Computed values

CdSnS2 [P4/mmm, no. 123] was studied in optB88-vdW, where its lowest zone-center optical phonon frequency (negative if imaginary) equals 49.07 cm^-1.
In the lab, Ga2Se3 (α, sphalerite, F-43m) shows a smallest direct gap of 2.1 eV. In the lab, Ga2Se3 (β, Cc) shows a band gap of 1.98 eV (300 K, indirect, optical absorption). Ga2Se3 [P31] was studied in HSE, where its calculated smallest direct band-gap energy Eg,dir equals 1.96 eV, its calculated band gap with SOC equals 1.91 eV, its ρ_calc equals 4.92 g/cm3 and its energy above the lowest-energy combination of other phases equals -14 meV/atom.
KNaO6At2 [R3, no. 146] was studied in r²SCAN, where its lowest zone-center optical phonon frequency (negative if imaginary) equals 79.18 cm^-1, its one-third of the trace of the high-frequency dielectric tensor equals 4.840, its mean long-wavelength refractive index equals 2.200 and its signed birefringence (nε − nω) equals -0.084.
Within r²SCAN with spin–orbit coupling, Rb3MnF7 [P4/mbm, no. 127] is found to have a magnetocrystalline anisotropy energy per unit volume of -0.019 MJ/m³, a magnetic anisotropy energy (MAE) of -0.023 meV per magnetic atom and a spin-only saturation magnetization μ₀M_s of 0.19 T.
Within r²SCAN, TiNiRhCu [Pmmm, no. 47] is found to have a mean Bader basin volume V_Bader of Ti of 9.0 Å^3, a mean Bader basin volume V_Bader of Ni of 12.7 Å^3, a mean Bader basin volume V_Bader of Rh of 16.8 Å^3 and a mean Bader basin volume V_Bader of Cu of 11.9 Å^3.
Within r²SCAN, ZrTi4Mn5 [P4/mmm] is found to have a net magnetic moment μ of 0.7 μB per atom.
Electrons as charge carriers in C12H16Br2N2Na2O7S2 [C2, no. 5] was studied in r²SCAN with spin–orbit coupling (remark: The electrons are so heavy that they may hop rather than move in bands, which the calculation assumes), where its thermoelectric power at 600 K and a carrier density of 1e+18 cm⁻³ equals -776 μV/K, its thermoelectric power at 600 K and a carrier density of 1e+19 cm⁻³ equals -577 μV/K, its thermoelectric power at 600 K and a carrier density of 1e+20 cm⁻³ equals -378 μV/K and its thermoelectric power at 600 K and a carrier density of 1e+21 cm⁻³ equals -174 μV/K.
Within r²SCAN+rVV10, AgCdInPo3 [C2221, no. 20] is found to have a formation energy from the elements of -0.2 eV atom⁻¹.
delafossite PtCoO2(0001) on top of wurtz-stannite Cu2HgSiS4(010) was studied in r²SCAN+rVV10, where its minimum distance across the interface d_min equals 2.24 Å and its interface dipole barrier equals 0.20 eV.
CsMg4As3 [P4/mmm, no. 123] was studied in GGA-PBEsol (remark: doubtful), where its one-third of the trace of the high-frequency dielectric tensor equals 7.697, its average κL at room temperature equals 2.082 W/(m·K), its κ_lat ⊥ c at room temperature equals 2.795 W/(m·K), its κl,avg (300 K, no isotope scattering) equals 2.139 W/(m·K) and its mean long-wavelength refractive index equals 2.774.
Ba3CrZr2O9 [C2/m] was studied in r²SCAN+U (remark: without LO-TO splitting), where its top zone-centre optical mode equals 782 cm^-1.
An Y self-interstitial in YOF [P21/c, no. 14] was studied in r²SCAN with HSE06 band edges (remark: further charges may be stable), where its ε(0/2−) − Ev equals 5.96 eV, its Ec − ε(0/2−) equals 0.70 eV, its ε(2−/3−) − Ev equals 6.60 eV and its Ec − ε(2−/3−) equals 0.06 eV.
HfTiPd4Zn2 [P4/mmm, no. 123] was studied in r²SCAN, where its interband part of Im ε(ω) at a photon energy of 0.5 eV equals 81, its interband part of Im ε(ω) at a photon energy of 0.75 eV equals 57, its interband part of Im ε(ω) at a photon energy of 1 eV equals 25, its interband part of Im ε(ω) at a photon energy of 1.25 eV equals 13, its interband part of Im ε(ω) at a photon energy of 1.5 eV equals 12 and its interband part of Im ε(ω) at a photon energy of 2 eV equals 12.
CuVF6 [P-1, no. 2] (T/K = 300) was studied in r²SCAN, where its third-order anharmonic force in classically sampled thermal configurations as a percent of the harmonic force equals 20, its percentage contribution of four-phonon processes to the scattering of heat-carrying phonons equals 17 and its percentage of κ_lat carried by phonon coherences equals 9.
Within r²SCAN, SrCa2YPt [P4/mmm, no. 123] is found to have an interband part of Im ε(ω) at a photon energy of 0.5 eV of 51, an interband part of Im ε(ω) at a photon energy of 0.75 eV of 35, an interband part of Im ε(ω) at a photon energy of 1 eV of 30, an interband part of Im ε(ω) at a photon energy of 1.25 eV of 23, an interband part of Im ε(ω) at a photon energy of 1.5 eV of 16 and an interband part of Im ε(ω) at a photon energy of 2 eV of 13.
MgAlTi6N8 [Fm-3m, no. 225] was studied in r²SCAN, where its net magnetic moment μ equals 0.0 μB per atom.